Computed values

Q: What does r²SCAN, against HSE06's band edges give for Au on Zr's site in ZrO2 (space group Pca21)?
A: The donor ionization energy is 4.09 eV, the defect acceptor level above the valence band edge is 1.59 eV and the depth ΔE of the deepest defect level from the closer of Ec and Ev is 2.51 eV.

Q: What does a hydrogen-like model (on r²SCAN's band mass) give for Hᵢ in Hg₃CdSe₄ (space group Pmn2₁, orthorhombic) (remark: a hydrogen-like estimate)?
A: The donor ionization energy is 0.00 eV and the depth ΔE of the deepest defect level from the closer of Ec and Ev is 0.00 eV.